Calculated properties

calcium cobalt fluoride CaCo₂F₆ (P3̄1m) by r2SCAN+U => field gradient Vzz (Ca) -0.41 ×10²¹ V/m², field gradient's asymmetry (Ca) 0.00, quadrupole coupling size (Ca) 0.406 MHz, highest NQR line (Ca) 0.087 MHz, field gradient Vzz (Co) 9.69 ×10²¹ V/m², field gradient's asymmetry (Co) 0.00
Mg3Pd2Au3 (Pmmm) by r2SCAN => field gradient Vzz (Pd) -3.78 ×10²¹ V/m², field gradient's asymmetry (Pd) 0.96, quadrupole coupling size (Pd) 60.3 MHz, highest NQR line (Pd) 16.0 MHz
ZrNi (Pnma) by r2SCAN => field gradient Vzz (Zr) 5.88 ×10²¹ V/m², field gradient's asymmetry (Zr) 0.82, quadrupole coupling size (Zr) 25.0 MHz, highest NQR line (Zr) 6.82 MHz, field gradient Vzz (Ni) -4.12 ×10²¹ V/m², field gradient's asymmetry (Ni) 0.81
sodium strontium thorium telluride Na₂SrThTe₄ (P2/m) by r2SCAN+rVV10 => field gradient Vzz (Sr) 1.55 ×10²¹ V/m², field gradient's asymmetry (Sr) 0.39, quadrupole coupling size (Sr) 11.4 MHz, highest NQR line (Sr) 1.88 MHz, field gradient Vzz (Th) -13.4 ×10²¹ V/m², field gradient's asymmetry (Th) 0.48
thallium chromium zirconium selenide Tl₃Cr₂ZrSe₆ (C2/m) by r2SCAN+rVV10 => field gradient Vzz (Cr) -0.44 ×10²¹ V/m², field gradient's asymmetry (Cr) 0.21, quadrupole coupling size (Cr) 1.61 MHz, highest NQR line (Cr) 0.810 MHz, field gradient Vzz (Zr) 0.80 ×10²¹ V/m², field gradient's asymmetry (Zr) 0.64
intermetallic Sr₂Rh₃Bi₄ (Fmmm) by r2SCAN+rVV10 => field gradient Vzz (Sr) 6.14 ×10²¹ V/m², field gradient's asymmetry (Sr) 0.19, quadrupole coupling size (Sr) 45.3 MHz, highest NQR line (Sr) 7.52 MHz, field gradient Vzz (Bi) -44.7 ×10²¹ V/m², field gradient's asymmetry (Bi) 0.19
intermetallic Sr₂Pt₃Ga₅ (Ibam) by r2SCAN => field gradient Vzz (Sr) 1.39 ×10²¹ V/m², field gradient's asymmetry (Sr) 0.03, quadrupole coupling size (Sr) 10.3 MHz, highest NQR line (Sr) 1.71 MHz
Cl₂Cs₆I₂S (C2/m) by r2SCAN+rVV10 => field gradient Vzz (S) 0.71 ×10²¹ V/m², field gradient's asymmetry (S) 0.35, quadrupole coupling size (S) 1.19 MHz, highest NQR line (S) 0.607 MHz, field gradient Vzz (I) -0.86 ×10²¹ V/m², field gradient's asymmetry (I) 0.42